PdPtCd<sub>2</sub> (space group P4/mmm) by DFT (r2SCAN) → unit cell volume 67.80 Å³, number of formula units Z 1
aluminum antimonide by DFT-PBE → volume of the unit cell 241.1 Å³, number of atoms in the cell 8, volume per atom 30.13 Å³
LiC (space group Immm) by r2SCAN+D3(BJ) → unit cell volume 90.99 Å³, number of atoms in the cell 8
LiCu3TiS4 (space group P-43m) by vdW-DF-cx → unit cell volume 161.1 Å³, number of formula units Z 1, volume per atom 17.90 Å³
titanium(IV) nitride (space group Pnma) by DFT-PBEsol → volume of the conventional unit cell 273.1 Å³, number of formula units Z 4
vacancy-ordered double perovskite rubidium hexabromostannate by PBEsol+D3 → cell volume (36 atoms) 1191 Å³
SrCuSb (space group P-6m2) by DFT (r2SCAN) → unit-cell volume (Z = 1) 79.11 Å³, volume per atom 26.37 Å³
HfTaPt<sub>4</sub> (space group Cmmm) by DFT-PBEsol → cell volume V 196.3 Å³, number of formula units Z 2
V<sub>3</sub>FeRu<sub>2</sub> (space group Cmmm) by DFT (r2SCAN) → unit cell volume 312.0 Å³, number of atoms in the cell 24
TiVB<sub>4</sub> (space group Immm) by PET-OMat-S (machine-learned potential) → volume of the unit cell 98.38 Å³, number of formula units Z 2
CsGa<sub>2</sub>SbTe<sub>2</sub> (space group P-4m2) by r2SCAN+rVV10 → cell volume V 201.5 Å³, number of atoms in the cell 6
LaZrN2 (space group R-3m) by DFT-PBEsol → unit cell volume (hexagonal axes) 171.1 Å³, number of formula units Z 3, volume per atom 14.26 Å³
Ta<sub>3</sub>Ni<sub>4</sub> (space group I4/mmm) by SevenNet-l3i5 (machine-learned potential) → cell volume (14 atoms) 194.2 Å³
KSc<sub>3</sub>S<sub>5</sub> (space group Pnma) by DFT (r2SCAN) → conventional cell volume 829.8 Å³, number of atoms in the cell 36
K4CuCl5 (space group C2/m) by r2SCANh → unit-cell volume 607.4 Å³, number of atoms in the cell 20
SbVC<sub>2</sub> (space group P6<sub>3</sub>mc) by DFT (LDA) → cell volume V (Z = 2) 107.7 Å³
Po (space group Pm-3m) by PET-MAD-S 1.6 (machine-learned potential) → conventional cell volume 36.82 Å³, number of atoms in the cell 1, volume per atom 36.82 Å³
NiGa2Se4 (space group P-3m1) by r2SCAN+rVV10 → conventional cell volume (Z = 1) 157.6 Å³, volume per atom 22.51 Å³
boron arsenide (space group P-6m2) by hybrid DFT (HSE06) → unit cell volume (Z = 2) 55.04 Å³
ZrNi<sub>3</sub> (space group Pm-3m) by DFT (LDA) → cell volume 48.84 Å³, number of atoms in the cell 4
BPSe<sub>3</sub> (space group P-3) by r2SCAN+rVV10 → unit-cell volume 228.4 Å³, number of formula units Z 2
Sc<sub>3</sub>In<sub>2</sub>AlN<sub>6</sub> (space group C2/m) by PET-OMat-S (machine-learned potential) → unit-cell volume (Z = 2) 277.5 Å³
RbCuHfTe<sub>3</sub> (space group Cmcm) by DFT (r2SCAN) → volume of the conventional unit cell (Z = 4) 742.3 Å³
CoGaAl<sub>2</sub> (space group P4<sub>2</sub>/mnm) by DFT (r2SCAN) → cell volume V (16 atoms) 240.6 Å³, volume per atom 15.04 Å³
lanthanum ditelluride (space group Pa-3) by r2SCAN+D3(BJ) → cell volume V (Z = 4) 465.8 Å³
ScGaAu2O6 (space group P2/m) by SevenNet-0 (machine-learned potential) → unit-cell volume (Z = 1) 126.4 Å³, volume per atom 12.64 Å³
In6N2P3As (space group Cm) by DFT-PBEsol → cell volume 528.3 Å³, number of atoms in the cell 24
hexagonal tungsten carbide (space group P-6m2) by vdW-DF-cx → unit cell volume 20.72 Å³, number of formula units Z 1, volume per atom 10.36 Å³
AgSn<sub>3</sub> (space group Pm-3m) by DFT-PBE → cell volume 101.8 Å³, number of atoms in the cell 4
CdZnS<sub>2</sub> (space group R3m) by PET-OMAD-S (machine-learned potential) → unit cell volume (hexagonal axes, 12 atoms) 262.7 Å³, volume per atom 21.89 Å³
Mo2Ru4AgAl (space group R-3m) by r2SCAN+SOC → unit cell volume (hexagonal axes, 24 atoms) 346.9 Å³
Li<sub>2</sub>MgZn (space group Fm-3m) by DFT (r2SCAN) → conventional cell volume (16 atoms) 266.4 Å³